crystal; symmetry; theory; remark; result
O8 Rb1 S2 Sc1; P-3m1, trigonal; r2SCAN; -; "unit cell volume 191.4 Å³; number of formula units Z 1"
Ba4FeRe2O12; C2/m; PBE+U; -; unit cell volume (38 atoms) 543.8 Å³
Sn2S3Te; R-3m; PBEsol; -; unit cell volume (hexagonal axes, 36 atoms) 917.3 Å³
ditantalum pentoxide (Ta2O5); C2/m, monoclinic; PBE+U; -; unit cell volume (14 atoms) 197.8 Å³
Al1 As8 Ga1 Li2 Si4; P-4, tetragonal; r2SCAN; -; "unit cell volume 345.3 Å³; number of formula units Z 1; volume per atom 21.58 Å³"
Na1 Rh1 S2; P-3m1, trigonal; LDA; -; unit cell volume (4 atoms) 68.57 Å³
ScTiFe3Al; P63mc; r2SCAN; -; unit cell volume (12 atoms) 172.7 Å³
Ca3 In8 Mg3; Immm, orthorhombic; r2SCAN; -; unit cell volume (28 atoms) 725.2 Å³
Fe1 Sb1 Ti1; F-43m, cubic; AM05; -; unit cell volume (12 atoms) 203.8 Å³
Zr2N; P42/mnm; HISS; -; unit cell volume (6 atoms) 95.31 Å³
Ti3Al; I4/mmm; CHGNet 0.3.0 (machine-learned potential); -; "unit cell volume (Z = 2) 135.1 Å³; volume per atom 16.88 Å³"
Co4 Mn1 Ni8; C2/m, monoclinic; r2SCAN; -; "unit cell volume 280.8 Å³; number of formula units Z 2"
Au4 Bi1 In2 Sb1; Fmmm, orthorhombic; r2SCAN; doubtful: it relaxed to a cell whose proportions differ from the given one's by over 8%; "unit cell volume 760.2 Å³; number of formula units Z 4"
Fe4 Nd1 P12; Im-3, cubic; PBE; -; "unit cell volume (34 atoms) 477.0 Å³; volume per atom 14.03 Å³"
As1 Si1 Sr1; R3, rhombohedral; PET-OMAD-S (machine-learned potential); -; "unit cell volume (hexagonal axes) 900.3 Å³; number of atoms in the cell 36"
Co4Ni16OsPt19; I4/m; r2SCAN; -; "unit cell volume 1053 Å³; number of atoms in the cell 80"